DFT results

According to r2SCAN, Ir2Mo4Rh3 (space group C2/m, monoclinic) has a computed band gap Eg of 0.0 eV.
At the r2SCAN level, Fe5Pd (space group Cmmm, orthorhombic) shows a D(EF) of 0.58 per eV per atom.